Simulation summary

1. lutetium oxyiodide (LuOI) in P4/nmm: r²SCAN+rVV10 rms displacement at 298 K (Lu, c) 0.095 Å, rms displacement at 298 K (Lu, perpendicular to c) 0.072 Å, rms displacement at 298 K (O, c) 0.103 Å, rms displacement at 298 K (O, perpendicular to c) 0.073 Å, rms displacement at 298 K (I, c) 0.105 Å, rms displacement at 298 K (I, perpendicular to c) 0.127 Å
2. Ca10P6O24S in P-3: r²SCAN rms displacement at 298 K (S, c) 0.114 Å, rms displacement at 298 K (S, perpendicular to c) 0.086 Å
3. Mg2Si5N8 in Cc: r²SCAN rms displacement at 298 K (N, a) 0.068 Å, rms displacement at 298 K (N, b) 0.066 Å, rms displacement at 298 K (N, c) 0.065 Å
4. zinc blödite (Na2Zn(SO4)2·4H2O): r²SCAN rms displacement at 298 K (Na, a) 0.135 Å, rms displacement at 298 K (Na, b) 0.129 Å, rms displacement at 298 K (Na, c) 0.121 Å, rms displacement at 298 K (Zn, a) 0.113 Å, rms displacement at 298 K (Zn, b) 0.104 Å, rms displacement at 298 K (Zn, c) 0.101 Å
5. MnSr2Si2O7 melilite: r²SCAN+U rms displacement at 298 K (Sr, c) 0.090 Å, rms displacement at 298 K (Sr, perpendicular to c) 0.096 Å, rms displacement at 298 K (Mn, c) 0.100 Å, rms displacement at 298 K (Mn, perpendicular to c) 0.082 Å, rms displacement at 298 K (Si, c) 0.072 Å, rms displacement at 298 K (Si, perpendicular to c) 0.079 Å
6. Sr2Ba2P2O in I4/mmm: r²SCAN+rVV10 rms displacement at 298 K (Ba, c) 0.100 Å, rms displacement at 298 K (Ba, perpendicular to c) 0.131 Å, rms displacement at 298 K (Sr, c) 0.129 Å, rms displacement at 298 K (Sr, perpendicular to c) 0.102 Å, rms displacement at 298 K (P, c) 0.092 Å, rms displacement at 298 K (P, perpendicular to c) 0.108 Å
7. Hg2GeSe4 in I-4: r²SCAN+rVV10 rms displacement at 298 K (Hg, c) 0.171 Å, rms displacement at 298 K (Hg, perpendicular to c) 0.150 Å, rms displacement at 298 K (Ge, c) 0.110 Å, rms displacement at 298 K (Ge, perpendicular to c) 0.104 Å, rms displacement at 298 K (Se, c) 0.121 Å, rms displacement at 298 K (Se, perpendicular to c) 0.116 Å
8. BaMoO6Se in P2_1/c: r²SCAN rms displacement at 298 K (Ba, a) 0.119 Å, rms displacement at 298 K (Ba, b) 0.101 Å, rms displacement at 298 K (Ba, c) 0.098 Å, rms displacement at 298 K (Mo, a) 0.086 Å, rms displacement at 298 K (Mo, b) 0.079 Å, rms displacement at 298 K (Mo, c) 0.090 Å
9. HgAgSI in P2_12_12_1: r²SCAN+rVV10 rms displacement at 298 K (S, a) 0.151 Å, rms displacement at 298 K (S, b) 0.182 Å, rms displacement at 298 K (S, c) 0.179 Å, rms displacement at 298 K (I, a) 0.174 Å, rms displacement at 298 K (I, b) 0.167 Å, rms displacement at 298 K (I, c) 0.178 Å
10. V2Ca2BaO8 in R-3: r²SCAN rms displacement at 298 K (O, c) 0.092 Å, rms displacement at 298 K (O, perpendicular to c) 0.105 Å
11. BaAs2P in C2/m: r²SCAN+rVV10 rms displacement at 298 K (P, a) 0.100 Å, rms displacement at 298 K (P, b) 0.103 Å, rms displacement at 298 K (P, c) 0.102 Å
12. InYTeSe in R3m: r²SCAN+rVV10 rms displacement at 298 K (Se, c) 0.119 Å, rms displacement at 298 K (Se, perpendicular to c) 0.108 Å
13. VAlSc2O6 in R3: r²SCAN+U rms displacement at 298 K (Sc, c) 0.070 Å, rms displacement at 298 K (Sc, perpendicular to c) 0.064 Å, rms displacement at 298 K (Al, c) 0.065 Å, rms displacement at 298 K (Al, perpendicular to c) 0.062 Å, rms displacement at 298 K (V, c) 0.062 Å, rms displacement at 298 K (V, perpendicular to c) 0.058 Å
14. yttrium barium copper oxide (Ba2YCu3O7) in Pmmm: r²SCAN rms displacement at 298 K (Cu, a) 0.067 Å, rms displacement at 298 K (Cu, b) 0.062 Å, rms displacement at 298 K (Cu, c) 0.087 Å, rms displacement at 298 K (O, a) 0.096 Å, rms displacement at 298 K (O, b) 0.081 Å, rms displacement at 298 K (O, c) 0.099 Å
15. MgCu2SiS4 in I-42m: r²SCAN rms displacement at 298 K (S, c) 0.093 Å, rms displacement at 298 K (S, perpendicular to c) 0.093 Å
16. Ru2PtBa6O12Cl2 in P-3m1: r²SCAN rms displacement at 298 K (O, c) 0.115 Å, rms displacement at 298 K (O, perpendicular to c) 0.108 Å, rms displacement at 298 K (Cl, c) 0.106 Å, rms displacement at 298 K (Cl, perpendicular to c) 0.191 Å